First-principles data

DFT (LDA) gives MnPS3 (space group C2/m) (remark: not the ground state) a magnetic moment of 4.76 μB per formula unit.

HSEsol gives La4I2BrCl3 (space group Cm) a magnetic moment of 0.00 μB per formula unit.

r2SCAN+rVV10 predicts that Sr8Cu3In4N5 (space group Immm) has a magnetic moment of 0.00 μB per formula unit.

DFT (r2SCAN) gives Sm2PdO4 (space group P21/c) (remark: 4f moments left out) a magnetic moment of 0.00 μB per formula unit.

r2SCAN+D4 gives LaAcMo2N6 (space group Cm) a magnetic moment of 0.00 μB per formula unit.

hybrid DFT (HSE06) gives Hf2MnN (space group Cmcm) (remark: another spin order may be lower) a magnetic moment of 3.84 μB per formula unit.

DFT (r2SCAN) gives La3SbN2 (space group Cmcm) a magnetic moment of 0.00 μB per formula unit.

DFT (r2SCAN) gives Pa2OsIr (space group Amm2) a magnetic moment of 0.00 μB per formula unit.